compound, symmetry, method, magnetic moment per formula unit [μB]
KMgH2F, "P4/mmm, #123", r2SCAN+rVV10, 0.00
LiAuF2, P42/mcm, r²SCAN, 0.00